Q: What does hybrid DFT (HSE06) give for Tl2HgHfSe4 (space group I-42m)?
A: The theoretical band gap Eg is 1.67 eV.